First-principles data

Compound; Space group; Case; Functional; Result
La4Co5Ru; C2/m; -; PBEsol; energy of formation -0.09 eV/atom
Bi2In2Sb2S9; C2/m; -; rev-vdW-DF2; mean electron mass 0.25 m_e
Ru5NiAl6; Cmmm; -; r2SCAN; volume 13.0 Å³/atom
CaNi2RhGa4; R-3m; -; r2SCAN; "mean Bader basin volume (Ca) 15.1 Å³; mean Bader basin volume (Ni) 14.7 Å³; mean Bader basin volume (Rh) 16.1 Å³; mean Bader basin volume (Ga) 17.5 Å³"
ordered GaSb0.75As0.25; P3m1; -; PBEsol; density of states within about 0.2 eV of the Fermi level 0.036 states/eV per atom
CuRuTeO6; C2/c; absolute temperature 300 K; r2SCAN; "median speed (heat carriers along the best direction) 2.5 km/s; median lifetime (heat carriers along the best direction) 8.5 ps"
Hf2TaNbGe2; Immm; -; r2SCAN; states at Fermi level with spin-orbit coupling 0.38 per eV per atom
K2RhS2; Immm; -; r2SCAN; "field gradient Vzz (K) 1.48 ×10²¹ V/m²; field gradient's asymmetry (K) 0.67; quadrupole coupling size (K) 2.15 MHz; highest NQR line (K) 1.15 MHz; field gradient Vzz (Rh) 11.0 ×10²¹ V/m²; field gradient's asymmetry (Rh) 0.96"